DFT results

lanthanum nickel copper antimonide (LaNi4CuSb3) (Cmcm, no. 63); r2SCAN; cell volume: 642.6 Å³; number of formula units Z: 4
intermetallic BaCd4La (F-43m, no. 216); PET-OMat-S (machine-learned potential); unit-cell volume: 687.0 Å³; number of atoms in the cell: 24
Sr3GeO (Pnma, no. 62); r2SCAN; unit cell volume (20 atoms): 515.6 Å³
Ga4AsN3 (P-43m, no. 215); PET-OMAD-S (machine-learned potential); unit cell volume: 110.7 Å³; number of atoms in the cell: 8
KBrO3 (R3m); r2SCAN; unit cell volume (hexagonal axes, Z = 3): 253.7 Å³
intermetallic HfCuPb (Pnma, no. 62); r2SCAN; conventional cell volume: 232.2 Å³; number of formula units Z: 4; volume per atom: 19.35 Å³
calcium silver germanide (CaAg3Ge) (P4mm, no. 99); HSE06; cell volume (5 atoms): 108.3 Å³; volume per atom: 21.65 Å³
zirconium niobium silicide (ZrNbSi2) (P21/c, no. 14); r2SCAN; unit cell volume: 1330 Å³; number of formula units Z: 20
RbGaGeBr6 (P312, no. 149); PBEsol; unit cell volume: 313.5 Å³; number of formula units Z: 1
intermetallic ScZrAl4 (F-43m, no. 216); LAK; conventional cell volume (Z = 4): 431.6 Å³
intermetallic WMo3 (R-3m, no. 166); PBE; unit cell volume (hexagonal axes): 190.9 Å³; number of formula units Z: 3
titanium ruthenium oxide (TiRuO4) (Pmn21, no. 31); PBEsol; unit cell volume (Z = 2): 124.4 Å³
FeC4O4 (Ibam, no. 72); rVV10; cell volume V: 510.7 Å³; number of atoms in the cell: 36
intermetallic La2YGa (P4/mmm, no. 123); r2SCAN; cell volume: 115.3 Å³; number of atoms in the cell: 4
intermetallic NbGa2 (P6/mmm, no. 191); PBEsol; volume of the unit cell: 46.99 Å³; number of formula units Z: 1; volume per atom: 15.66 Å³
cesium molybdenum arsenide (Cs2Mo3As3) (P-6m2, no. 187); r²SCAN+rVV10; unit-cell volume: 444.3 Å³; number of atoms in the cell: 16